{"compound": "orthorhombic N", "space_group": "Immm", "system": "at 4.5 GPa", "method": "r2SCAN+D3(BJ)", "volumetric change [%]": -28.67}
{"compound": "rhombohedral SrNi2Ir", "space_group": "R3m", "method": "DFT-r2SCAN", "avg. Bader charge (Sr) [e]": 1.39, "avg. Bader charge (Ni) [e]": -0.19, "avg. Bader charge (Ir) [e]": -1.01}
{"compound": "Mg3Ir2Al", "space_group": "Fd-3m", "method": "DFT-r2SCAN", "ΔH_f [eV/atom]": -0.6}
{"compound": "triclinic TaSe4At", "space_group": "P-1", "method": "r2SCAN+rVV10", "theoretical VBM–CBM gap [eV]": 0.0}
{"compound": "rhombohedral Ga4AlInN6", "space_group": "R3", "system": "+2% biaxial strain in the (11-20) plane, other dimensions held", "method": "DFT-HSE06", "theoretical VBM–CBM gap [eV]": 2.7}
{"compound": "amorphous LiTaO3", "method": "r2SCAN+rVV10", "remark": "a learned potential made the glass", "harmonic c_V at 100 K [J/g·K]": 0.157, "harmonic c_V at 150 K [J/g·K]": 0.239, "harmonic c_V at 200 K [J/g·K]": 0.305, "harmonic c_V at 250 K [J/g·K]": 0.354, "harmonic c_V at 300 K [J/g·K]": 0.390, "harmonic c_V at 400 K [J/g·K]": 0.438}
{"compound": "trigonal ordered HfSeTe0.75S0.25", "space_group": "P3m1", "method": "r2SCAN+D3(BJ)", "ΔH_f [eV/atom]": -1.4}
{"compound": "monoclinic IrWO6", "space_group": "P21/c", "system": "at 600 K", "method": "DFT-r2SCAN", "Λ_median of heat-carrying phonons [nm]": 7.5, "v_median of heat-carrying phonons [km/s]": 4.2, "median phonon lifetime (heat-carrying modes) [ps]": 1.6}
{"compound": "chromite (FeCr2O4)", "measured": "C44 = 116.7 GPa (chromite, single crystal, 298 K)", "method": "rev-vdW-DF2", "C33 [GPa]": 248, "C44 [GPa]": 70.7, "C66 [GPa]": 70.7}
{"compound": "karrooite (MgTi2O5)", "measured": "static permittivity = 16 (pseudobrookite type, ceramic, 293 K, at 1 MHz)", "method": "DFT-r2SCAN", "static k value": 23}
{"compound": "trigonal PoSe2", "space_group": "P-3m1", "system": "temperature: 600, bands: hse06, carriers: holes, doping: 19", "method": "strained cells' stresses (r2SCAN+rVV10)", "longitudinal elastic modulus (AMSET input) [GPa]": 53}
{"compound": "orthorhombic Ga2Te3", "space_group": "Imm2", "method": "r2SCAN+rVV10 and r2SCAN", "stiffness matrix element C44 [GPa]": 24.3, "stiffness matrix element C55 [GPa]": 23.6, "stiffness matrix element C66 [GPa]": 9.2}
{"compound": "monoclinic LaSCl", "space_group": "P21/c", "method": "DFT-r2SCAN", "r²SCAN energy gap without spin-orbit interaction [eV]": 3.28}
{"compound": "CaY2Ge2", "space_group": "P4/mbm", "method": "DFT-r2SCAN", "partial DOS of Ca 3d states at E_F per eV and Ca atom": 0.20, "partial DOS of Y 4d states at E_F per eV and Y atom": 0.45, "partial DOS of Ge 4s states at E_F per eV and Ge atom": 0.008, "partial DOS of Ge 4p states at E_F per eV and Ge atom": 0.11}
{"compound": "AlB3N4", "space_group": "P-4m2", "system": "+2.4% biaxial strain in the (001) plane", "method": "SG4", "atomic volume [Å³ per atom]": 7}
{"compound": "orthorhombic LaMgPdGa2", "space_group": "Imm2", "method": "DFT-r2SCAN", "mean Bader atomic volume of lanthanum [Å3]": 23.4, "mean Bader atomic volume of magnesium [Å3]": 6.7, "mean Bader atomic volume of palladium [Å3]": 27.6, "mean Bader atomic volume of gallium [Å3]": 23.4}
{"compound": "Sn(100)/1L-InSe contact", "method": "r2SCAN+rVV10", "W_ad (unrelaxed) [J/m²]": 0.316, "interface distance d [Å]": 3.399, "WF of the contact [eV]": 4.187, "vacuum level shift on adding the 2D layer [eV]": 0.150}
{"compound": "RaGa2SiSe6", "space_group": "P1", "method": "r2SCAN+rVV10", "4s orbital population per Ga atom (occupied states)": 1.0, "VBM-referenced center of mass of the occupied Ga 4s partial DOS [eV]": -6.96, "4p orbital population per Ga atom (occupied states)": 1.8, "3p orbital population per Si atom (occupied states)": 2.3, "4p orbital population per Se atom (occupied states)": 4.6, "VBM-referenced center of mass of the occupied Se 4p partial DOS [eV]": -2.07}
{"compound": "orthorhombic Sc5Ru6Sn", "space_group": "Cmmm", "method": "DFT-r2SCAN", "small-sphere absorption in water over the 400–700 nm range [μm²/μm³]": 13, "small-sphere absorption in water over the 700–1350 nm range [μm²/μm³]": 10}
{"compound": "monoclinic BaZn(SeO3)2", "space_group": "P21/c", "method": "DFT-r2SCAN", "absolute value of eQV_zz/h at the zinc nucleus [MHz]": 10.6, "highest NQR transition frequency for Zn [MHz]": 3.03}
{"compound": "trigonal PdPtAg", "space_group": "P3m1", "method": "DFT-r2SCAN", "remark": "metallic, and in good metals electrons carry most of the heat", "ratio of bulk modulus to shear modulus": 3.27, "longitudinal speed of sound [km/s]": 4.21, "transverse wave speed c_T [km/s]": 1.96, "mean acoustic wave velocity [km/s]": 2.21, "Θ_D [K]": 263, "amorphous limit of the lattice thermal conductivity [W m-1 K-1]": 0.72}
{"compound": "tetragonal ordered Ba0.5Ca0.5TiN2", "space_group": "P4mm", "method": "DFT-r2SCAN", "mean Bader atomic volume of barium [Å3]": 22.9, "mean Bader atomic volume of calcium [Å3]": 14.1, "mean Bader atomic volume of titanium [Å3]": 7.9, "mean Bader atomic volume of nitrogen [Å3]": 16.3}
{"compound": "monoclinic ordered YAgTe0.5Se1.5", "space_group": "Cm", "system": "positive charge carriers (holes)", "method": "r2SCAN+SOC", "Seebeck coefficient (1e+18 cm⁻³ doping, 600 K) [μV K⁻¹]": 490, "Seebeck coefficient (1e+19 cm⁻³ doping, 600 K) [μV K⁻¹]": 295, "Seebeck coefficient (1e+20 cm⁻³ doping, 600 K) [μV K⁻¹]": 129, "Seebeck coefficient (1e+21 cm⁻³ doping, 600 K) [μV K⁻¹]": 77}
{"compound": "tetragonal MnGe2O6", "space_group": "P42/mnm", "system": "temperature: 300, grain: 20", "method": "DFT-r2SCAN", "remark": "without scattering by spins", "largest eigenvalue of κ_lat (r2SCAN, phonon BTE, T = 300 K) [W m-1 K-1]": 44.15, "isotope-pure κ_ph at T = 300 K, averaged over directions (BTE, r2SCAN) [W m-1 K-1]": 37.26, "r2SCAN phonon thermal conductivity in the a direction at 300 K from Boltzmann transport theory [W m-1 K-1]": 31.51, "BTE-calculated b-direction phonon thermal conductivity κ_ph at 300 K in r2SCAN [W m-1 K-1]": 31.51, "lattice thermal conductivity κ_L in the c direction at 300 K from the phonon BTE with the r2SCAN functional [W m-1 K-1]": 44.15}
{"compound": "tetragonal Ba2MgCu2", "space_group": "P4/mbm", "system": "neutral Cu vacancy, 40-atom cell", "method": "r2SCAN+SOC", "remark": "doubtful: the cells may differ in a second way, such as a distortion that only some of them made, so their differences needn't come from the stated change", "electronic DOS in a window of about ±0.4 eV centered on the Fermi energy [states/eV per atom]": 0.723}
{"compound": "tetragonal ordered NaIn0.5Ga0.5Te2", "space_group": "I-42m", "method": "rSCAN", "remark": "doubtful: it includes the strain energy of another functional's geometry", "ΔH_f [eV/atom]": -0.7}
{"compound": "Ag3CuIn4Te8", "space_group": "P-4", "system": "holes", "method": "HSE06+SOC", "Seebeck coefficient (1e+18 cm⁻³ doping, 300 K) [μV K⁻¹]": 450, "Seebeck coefficient (1e+19 cm⁻³ doping, 300 K) [μV K⁻¹]": 256, "Seebeck coefficient (1e+20 cm⁻³ doping, 300 K) [μV K⁻¹]": 94, "Seebeck coefficient (1e+21 cm⁻³ doping, 300 K) [μV K⁻¹]": 29}
{"compound": "monoclinic K2CrP2S7", "space_group": "C2/m", "method": "r2SCAN+rVV10", "MFA critical temperature T_c [K]": 35, "Weiss temperature [K]": 18, "spin-wave bandwidth [meV]": 11, "highest magnon speed [km/s]": 2.0}
{"compound": "monoclinic KNaSi2O5", "space_group": "P21/c", "system": "at 300 K", "method": "DFT-r2SCAN", "cutoff frequency for 50% of the phonon heat transport [cm^-1]": 65, "cutoff frequency for 90% of the phonon heat transport [cm^-1]": 584}
{"compound": "orthorhombic TlIn3F10", "space_group": "Pmma", "system": "conduction electrons", "method": "HSE06+SOC", "Seebeck coefficient (1e+18 cm⁻³ doping, 300 K) [μV K⁻¹]": -535, "Seebeck coefficient (1e+19 cm⁻³ doping, 300 K) [μV K⁻¹]": -339, "Seebeck coefficient (1e+20 cm⁻³ doping, 300 K) [μV K⁻¹]": -157, "Seebeck coefficient (1e+21 cm⁻³ doping, 300 K) [μV K⁻¹]": -34}
{"compound": "hexagonal La3CdAlS7", "space_group": "P63", "system": "at 600 K", "method": "DFT-r2SCAN", "κ_lat [W m-1 K-1]": 0.95, "lattice thermal conductivity κ_l in the absence of isotopic disorder [W m-1 K-1]": 0.95, "phonon thermal conductivity for a grain size of 100 nm [W m-1 K-1]": 0.80, "lattice thermal diffusivity [mm²/s]": 0.55, "isochoric volumetric heat capacity [MJ/(m³ K)]": 1.72, "heat-capacity-weighted relative anharmonic linewidth (% of phonon frequency)": 6.0}
{"compound": "triclinic Si2H7N3O2", "space_group": "P-1", "method": "optB86b-vdW", "theoretical smallest direct gap [eV]": 3.405}